Calculations on SnW2O6 [P42/mnm] with r2SCAN+U yield a maximum local magnetic moment of 0.95 μ_B, a saturation magnetic polarisation J$_{s}$ of 0.00 T and an energy gain of the FM state over the most stable alternative spin configuration of -10 meV per magnetic atom. With r2SCAN+U+rVV10, we obtain for Ti$_{2}$O$_{3}$ [C2/c] (remark: the magnetic order is undecided) a maximum local magnetic moment of 0.61 μ_B, a saturation magnetic polarisation J$_{s}$ of 0.00 T and an energy gain of the FM state over the most stable alternative spin configuration of -1 meV per magnetic atom. Calculations on Mg$_{2}$HfVN$_{4}$ [I-4m2] with r²SCAN yield a maximum local magnetic moment of 0.80 μ_B, a saturation magnetic polarisation J$_{s}$ of 0.00 T and an energy gain of the FM state over the most stable alternative spin configuration of -60 meV per magnetic atom. Calculations on Ta$_{5}$VC$_{6}$ [C2/m] with r2SCAN+rVV10 yield a maximum local magnetic moment of 1.05 μ_B, a saturation magnetic polarisation J$_{s}$ of 0.00 T, a spin polarization ratio at the Fermi energy (absolute value) of 0.00 % and an energy gain of the FM state over the most stable alternative spin configuration of -21 meV per magnetic atom. Calculations on Sc$_{2}$Zr$_{2}$C$_{3}$ [C2/m] with r²SCAN (remark: the magnetic order is undecided) yield a maximum local magnetic moment of 0.03 μ_B, a saturation magnetic polarisation J$_{s}$ of 0.04 T and a spin polarization ratio at the Fermi energy (absolute value) of 46 %. Calculations on U$_{3}$Sb$_{2}$Te [P-3m1] with r2SCAN+rVV10 yield a maximum local magnetic moment of 2.69 μ_B, a saturation magnetic polarisation J$_{s}$ of 0.00 T, a spin polarization ratio at the Fermi energy (absolute value) of 0.00 % and an energy gain of the FM state over the most stable alternative spin configuration of -18 meV per magnetic atom. Calculations on MgOsF$_{6}$ [R-3] with r²SCAN (remark: the magnetic order is undecided) yield a maximum local magnetic moment of 1.03 μ_B, a saturation magnetic polarisation J$_{s}$ of 0.23 T and an energy gain of the FM state over the most stable alternative spin configuration of 0.0 meV per magnetic atom. Calculations on FeCo$_{2}$Ge$_{3}$ [Cmmm] with r²SCAN yield a maximum local magnetic moment of 2.59 μ_B, a saturation magnetic polarisation J$_{s}$ of 0.00 T, a spin polarization ratio at the Fermi energy (absolute value) of 0.00 % and an energy gain of the FM state over the most stable alternative spin configuration of -16 meV per magnetic atom. With r2SCAN+U, we obtain for Cs$_{15}$Na$_{5}$CoMo$_{9}$O$_{40}$ [P1] (remark: the magnetic order is undecided) a maximum local magnetic moment of 0.54 μ_B, a saturation magnetic polarisation J$_{s}$ of 0.01 T and an energy gain of the FM state over the most stable alternative spin configuration of 0.0 meV per magnetic atom. Calculations on Ba4TiIr2O12 [P63mc] with r²SCAN (remark: the magnetic order is undecided) yield a maximum local magnetic moment of 1.00 μ_B and a saturation magnetic polarisation J$_{s}$ of 0.00 T. With r²SCAN, we obtain for TaMn7Ni8As8 [F-43m] a maximum local magnetic moment of 3.85 μ_B, a saturation magnetic polarisation J$_{s}$ of 0.97 T, a spin polarization ratio at the Fermi energy (absolute value) of 100 % and an energy gain of the FM state over the most stable alternative spin configuration of 60 meV per magnetic atom. Calculations on CuWNO$_{6}$ [P-1] with r2SCAN+rVV10 yield a maximum local magnetic moment of 0.68 μ_B, a saturation magnetic polarisation J$_{s}$ of 0.00 T and an energy gain of the FM state over the most stable alternative spin configuration of -12 meV per magnetic atom. With r2SCAN+rVV10, we obtain for In$_{12}$GeSi$_{12}$Se$_{35}$ [Cm] a maximum local magnetic moment of 0.32 μ_B, a saturation magnetic polarisation J$_{s}$ of 0.00 T and an energy gain of the FM state over the most stable alternative spin configuration of -24 meV per magnetic atom. Calculations on Ni$_{2}$MnGa [I4/mmm] with r²SCAN yield a maximum local magnetic moment of 3.62 μ_B, a saturation magnetic polarisation J$_{s}$ of 1.15 T, a spin polarization ratio at the Fermi energy (absolute value) of 2 % and an energy gain of the FM state over the most stable alternative spin configuration of 59 meV per magnetic atom. When Ni2MnGa (Heusler, Fm-3m) is measured, the saturation magnetisation is 0.603 T (290 K). When Ni2MnGa (tetragonal martensite) is measured, the ordered moment is 2.83 μB (for Mn, extrapolated to 0 K by fit, polarised neutron scattering). Calculations on La3CSb [Cmcm] with r²SCAN (remark: the magnetic order is undecided) yield a maximum local magnetic moment of 0.16 μ_B, a saturation magnetic polarisation J$_{s}$ of 0.13 T and a spin polarization ratio at the Fermi energy (absolute value) of 12 %. Calculations on Ta$_{3}$Mn$_{7}$FeAl [P3m1] with r²SCAN yield a maximum local magnetic moment of 2.51 μ_B, a saturation magnetic polarisation J$_{s}$ of 0.00 T, a spin polarization ratio at the Fermi energy (absolute value) of 0.00 % and an energy gain of the FM state over the most stable alternative spin configuration of -92 meV per magnetic atom. With r²SCAN, we obtain for Sc$_{3}$S$_{4}$ [Fd-3m] (remark: the magnetic order is undecided) a maximum local magnetic moment of 0.09 μ_B, a saturation magnetic polarisation J$_{s}$ of 0.03 T, a spin polarization ratio at the Fermi energy (absolute value) of 13 % and an energy gain of the FM state over the most stable alternative spin configuration of 1.3 meV per magnetic atom. Calculations on Nb$_{6}$AlAs [Pm-3] with r²SCAN (remark: the magnetic order is undecided) yield a maximum local magnetic moment of 0.05 μ_B, a saturation magnetic polarisation J$_{s}$ of 0.05 T, a spin polarization ratio at the Fermi energy (absolute value) of 5 % and an energy gain of the FM state over the most stable alternative spin configuration of 0.0 meV per magnetic atom. Calculations on GdCo$_{2}$B$_{2}$ [I4/mmm] with r²SCAN (remark: the magnetic order is undecided) yield a maximum local magnetic moment of 7.06 μ_B, a saturation magnetic polarisation J$_{s}$ of 1.37 T, a spin polarization ratio at the Fermi energy (absolute value) of 7 % and an energy gain of the FM state over the most stable alternative spin configuration of 4 meV per magnetic atom. When it is measured, the saturation moment per atom is 1.4 μB (single crystal). Calculations on Fe$_{3}$Zn$_{4}$ [I4/mmm] with r²SCAN yield a maximum local magnetic moment of 2.84 μ_B, a saturation magnetic polarisation J$_{s}$ of 1.03 T, a spin polarization ratio at the Fermi energy (absolute value) of 50 % and an energy gain of the FM state over the most stable alternative spin configuration of 11 meV per magnetic atom. Calculations on Cu$_{7}$Cr$_{8}$VO$_{32}$ [P-1] with r2SCAN+U (remark: the magnetic order is undecided) yield a maximum local magnetic moment of 1.28 μ_B, a saturation magnetic polarisation J$_{s}$ of 0.08 T, a spin polarization ratio at the Fermi energy (absolute value) of 100 % and an energy gain of the FM state over the most stable alternative spin configuration of -12 meV per magnetic atom. Calculations on KNi$_{2}$O$_{4}$ [P2$_{1}$/m] with r2SCAN+U (remark: the magnetic order is undecided) yield a maximum local magnetic moment of 0.94 μ_B, a saturation magnetic polarisation J$_{s}$ of 0.13 T and an energy gain of the FM state over the most stable alternative spin configuration of 0.0 meV per magnetic atom. Calculations on InV$_{2}$O$_{6}$ [C2/m] with HSE yield a maximum local magnetic moment of 0.72 μ_B and a saturation magnetic polarisation J$_{s}$ of 0.00 T. With r²SCAN, we obtain for Mn$_{3}$Pd [P6$_{3}$/mmc] a maximum local magnetic moment of 4.02 μ_B, a saturation magnetic polarisation J$_{s}$ of 0.73 T, a spin polarization ratio at the Fermi energy (absolute value) of 30 % and an energy gain of the FM state over the most stable alternative spin configuration of -183 meV per magnetic atom.